| formula | space group | theory | remark | result |
|---|---|---|---|---|
| Ba2PdO3 | Immm, No. 71 | HSE06+SOC | - | undoped Seebeck coefficient with scattering by density of states (900 K) -865 μV/K |
| C8H5N4NaO4 | P-1, No. 2 | r2SCAN+SOC | The holes are so heavy that they may hop rather than move in bands, which the calculation assumes | undoped Seebeck coefficient with scattering by density of states (900 K) -566 μV/K |
| SrBiBS4 | C2/m, No. 12 | r2SCAN+SOC | - | undoped Seebeck coefficient with scattering by density of states (900 K) 217 μV/K |
| orthorhombic TiNiSi | Pnma | HSE06+SOC | - | undoped Seebeck coefficient with scattering by density of states (300 K) -20 μV/K; undoped Seebeck coefficient with scattering by density of states (600 K) -32 μV/K; undoped Seebeck coefficient with scattering by density of states (900 K) -31 μV/K |